Simulation summary

r²SCAN+rVV10 with HSE06 band edges run on trigonal BaMg2As2 (0001)/monoclinic Te2O5 (001), lattice match 3 finished: valence-band offset (BaMg2As2 minus Te2O5) = 2.85 eV, conduction-band offset (BaMg2As2 minus Te2O5) = 1.09 eV
r²SCAN+rVV10 with HSE06 band edges run on trigonal HfS2 (0001)/tetragonal InGaSb2 (112) [zincblende (110)] finished: valence-band offset (HfS2 minus InGaSb2) = -1.77 eV, conduction-band offset (HfS2 minus InGaSb2) = -0.04 eV
r²SCAN+rVV10 with HSE06 band edges run on I-42d ZnSnP2(100) on P-4m2 Ga2AsP(001) [zincblende (100)], fit 4 (remark: not checked against measurements) finished: valence-band offset (ZnSnP2 minus Ga2AsP) = -0.19 eV, conduction-band offset (ZnSnP2 minus Ga2AsP) = -0.23 eV
r²SCAN+rVV10 with HSE06 band edges run on 4H SiC (11-20)/orthorhombic ZnGeN2 (010) finished: valence-band offset (SiC minus ZnGeN2) = 0.664 eV, conduction-band offset (SiC minus ZnGeN2) = 0.541 eV
HSE06 run on tetragonal ZnSnP2 (110)/tetragonal InGaAs2 (112) [zincblende (110)], lattice match 2 (remark: not checked against measurements) finished: valence-band offset (ZnSnP2 minus InGaAs2) = -0.43 eV, conduction-band offset (ZnSnP2 minus InGaAs2) = 0.71 eV
r²SCAN+rVV10 with HSE06 band edges run on cubic Li2S (110)/orthorhombic LiC (101) finished: valence-band offset (Li2S minus LiC) = 1.33 eV, conduction-band offset (Li2S minus LiC) = 1.01 eV
r²SCAN+rVV10 with dielectric-dependent hybrid r²SCAN band edges run on tetragonal Ga2AsP (001) [zincblende (100)]/tetragonal ZnGeP2 (100), lattice match 4 (remark: not checked against measurements) finished: valence-band offset (Ga2AsP minus ZnGeP2) = 0.15 eV, conduction-band offset (Ga2AsP minus ZnGeP2) = 0.12 eV
r²SCAN+rVV10 with HSE06 band edges run on tetragonal AlInP2 (112) [zincblende (110)]/hexagonal MoS2 (0001) finished: valence-band offset (AlInP2 minus MoS2) = -0.07 eV, conduction-band offset (AlInP2 minus MoS2) = 0.68 eV
HSE06 run on γ-AgI (100)/tetragonal HgCdTe2 (001) [zincblende (100)] (remark: not checked against measurements) finished: valence-band offset (AgI minus HgCdTe2) = -0.24 eV, conduction-band offset (AgI minus HgCdTe2) = 1.58 eV
r²SCAN+rVV10 with HSE06 band edges run on trigonal CaMg2Sb2 (10-11)/rock-salt MgO (100) finished: valence-band offset (CaMg2Sb2 minus MgO) = 2.92 eV, conduction-band offset (CaMg2Sb2 minus MgO) = -2.60 eV
r²SCAN+rVV10 with HSE06 band edges run on I4/mmm CsAuCl3(001) on Fm-3m Ar(100) finished: valence-band offset (CsAuCl3 minus Ar) = 5.82 eV, conduction-band offset (CsAuCl3 minus Ar) = -3.76 eV
r²SCAN+rVV10 with HSE06 band edges run on cubic Si (100)/rhombohedral CdCN2 (01-12) finished: valence-band offset (Si minus CdCN2) = 1.89 eV, conduction-band offset (Si minus CdCN2) = -0.60 eV
r²SCAN+rVV10 with HSE06 band edges run on P42/mnm NiF2(101) on P212121 BaSiO3(001) finished: valence-band offset (NiF2 minus BaSiO3) = 0.0121 eV, conduction-band offset (NiF2 minus BaSiO3) = -0.459 eV
r²SCAN+rVV10 with HSE06 band edges run on I-42d ZnSnP2(110) on F-43m SiGe(110) (remark: not checked against measurements) finished: valence-band offset (ZnSnP2 minus SiGe) = -0.64 eV
r²SCAN+rVV10 with HSE06 band edges run on cubic CdTe (110)/tetragonal CdZnTe2 (100) [zincblende (110)] finished: valence-band offset (CdTe minus CdZnTe2) = -0.0727 eV, conduction-band offset (CdTe minus CdZnTe2) = -0.311 eV
r²SCAN+rVV10 with HSE06 band edges run on orthorhombic CsO (011)/cubic SiGe (110) finished: valence-band offset (CsO minus SiGe) = -0.69 eV, conduction-band offset (CsO minus SiGe) = 1.53 eV
r²SCAN+rVV10 with HSE06 band edges run on tetragonal InGaAs2 (100) [zincblende (110)]/tetragonal AlInAs2 (100) [zincblende (110)] (remark: not checked against measurements) finished: valence-band offset (InGaAs2 minus AlInAs2) = 0.31 eV, conduction-band offset (InGaAs2 minus AlInAs2) = -0.53 eV
r²SCAN+rVV10 with HSE06 band edges run on orthorhombic K2PtS2 (001)/monoclinic MgGeO3 (110) finished: valence-band offset (K2PtS2 minus MgGeO3) = 3.95 eV, conduction-band offset (K2PtS2 minus MgGeO3) = 1.77 eV
r²SCAN+rVV10 with dielectric-dependent hybrid r²SCAN band edges run on tetragonal ZnGeP2 (101)/tetragonal ZnGeAs2 (101), lattice match 2 (remark: not checked against measurements) finished: valence-band offset (ZnGeP2 minus ZnGeAs2) = -0.51 eV, conduction-band offset (ZnGeP2 minus ZnGeAs2) = 0.39 eV
r²SCAN+rVV10 with HSE06 band edges run on orthorhombic Ag3PS4 (100)/tetragonal ZrO2 (101), lattice match 2 finished: valence-band offset (Ag3PS4 minus ZrO2) = 1.96 eV, conduction-band offset (Ag3PS4 minus ZrO2) = -1.44 eV
r²SCAN+rVV10 with HSE06 band edges run on R-3c Al2O3(01-12) on R-3m CdCN2(01-12) finished: valence-band offset (Al2O3 minus CdCN2) = -1.58 eV, conduction-band offset (Al2O3 minus CdCN2) = 3.02 eV
r²SCAN+rVV10 with HSE06 band edges run on cubic Xe (100)/defect chalcopyrite ZnIn2Te4 (001), lattice match 2 finished: valence-band offset (Xe minus ZnIn2Te4) = -3.13 eV, conduction-band offset (Xe minus ZnIn2Te4) = 2.40 eV
r²SCAN+rVV10 with HSE06 band edges run on tetragonal ZnSnAs2 (110)/cubic InP (110) finished: valence-band offset (ZnSnAs2 minus InP) = 0.523 eV, conduction-band offset (ZnSnAs2 minus InP) = -0.216 eV
r²SCAN+rVV10 with HSE06 band edges run on tetragonal ZrO2 (001)/orthorhombic Ag2BaSnS4 (001) finished: valence-band offset (ZrO2 minus Ag2BaSnS4) = -3.23 eV, conduction-band offset (ZrO2 minus Ag2BaSnS4) = 1.14 eV